Computed values

Al2ScCu3O6 [C2/m] by optB88-vdW (remark: doubtful: it includes the strain energy of another functional's geometry) → ΔHf -2.4 eV atom⁻¹